Calculated properties

Within r2SCAN, Ta6Mo in I4/mmm, no. 139 (under 1.5 GPa) is found to have a density of states within about 0.2 eV of the Fermi level of 1.129 states/eV per atom.
Gd2MnFe2 in Immm (at 7.5 GPa) was studied in PBEsol, where its density of states within about 0.2 eV of the Fermi level equals 1.033 states/eV per atom, its spin polarisation near the Fermi level equals 0.84 % and its largest spin moment on one atom equals 7.073 μB.
Within rMS-RPBEl, La6AlSb2 in P-62m, no. 189 is found to have a density of states within about 0.2 eV of the Fermi level of 1.265 states/eV per atom.
Within HSE06, ZrWCoSi2 in I-4m2, no. 119 is found to have a density of states within about 0.2 eV of the Fermi level of 0.329 states/eV per atom, a spin polarisation near the Fermi level of 2.67 % and a largest spin moment on one atom of 2.034 μB.
BiTaSe4 in C2/m, no. 12 (keeping the BiTaS4 lattice) was studied in rev-vdW-DF2, where its density of states within about 0.2 eV of the Fermi level equals 0.211 states/eV per atom.
Within PBEsol, Co3NiCu3 in Imm2, no. 44 is found to have a density of states within about 0.2 eV of the Fermi level of 0.836 states/eV per atom, a spin polarisation near the Fermi level of -57.99 %, a shear modulus (Hill average) of 88.03 GPa, a Young's modulus (Hill average) of 230.8 GPa, a largest spin moment on one atom of 1.688 μB and a Poisson's ratio (Hill average) of 0.311.
Zr2O in P42/mnm was studied in r2SCAN, where its density of states within about 0.2 eV of the Fermi level equals 0.460 states/eV per atom.
Mg4PdCu2 in R-3m was studied in r2SCAN, where its density of states within about 0.2 eV of the Fermi level equals 0.346 states/eV per atom.
ZrTi2MoN4 in R3m, no. 160 (-1% (0001) biaxial strain) was studied in r2SCAN (remark: doubtful: the average over energy may be far from the value at the Fermi level itself, and can even change the other way), where its density of states within about 0.2 eV of the Fermi level equals 0.432 states/eV per atom.
The (101) face of Nb5Ga3 in I4/mcm, no. 140 (thickness t = 6.8 Å) was studied in PBEsol, where its density of states within about 0.2 eV of the Fermi level equals 0.909 states/eV per atom.
Within AM05, SrMn2Sb2 in P-3m1, no. 164 (+2% (0001) biaxial strain) (remark: not the ground state) is found to have a density of states within about 0.2 eV of the Fermi level of 1.328 states/eV per atom, a spin polarisation near the Fermi level of -52.97 % and a largest spin moment on one atom of 3.420 μB.
Within PBEsol, CrPt3 in Pmmn (remark: not the ground state) is found to have a density of states within about 0.2 eV of the Fermi level of 1.325 states/eV per atom, a spin polarisation near the Fermi level of 59.63 % and a largest spin moment on one atom of 2.089 μB. Experiment gives CrPt3 (Pm-3m) an ordered moment of 2.22 μB (for Cr, 300 K, ordered alloy).
Ta3Ru3AgAl in Pmm2, no. 25 was studied in r2SCAN+SOC, where its density of states within about 0.2 eV of the Fermi level equals 0.679 states/eV per atom.
Within LDA, PdNiSi4 in R-3m, no. 166 is found to have a density of states within about 0.2 eV of the Fermi level of 0.333 states/eV per atom.
YRu in Pm-3m was studied in HSEsol+SOC, where its density of states within about 0.2 eV of the Fermi level equals 0.474 states/eV per atom, its mean Fermi velocity equals 9.238 10⁵ m/s, its shear modulus (Hill average) equals 57.62 GPa, its Young's modulus (Hill average) equals 150.5 GPa, its elastic constant C11 equals 241.4 GPa and its elastic constant C12 equals 73.56 GPa.
Within PBEsol, TaW3 in Immm, no. 71 (+2% (001) biaxial strain) is found to have a density of states within about 0.2 eV of the Fermi level of 0.379 states/eV per atom, a mean Fermi velocity of 7.607 10⁵ m/s, an energy relative to the unstrained cell of 18.38 meV/atom and a mean in-plane stress, positive in tension of 8.890 GPa.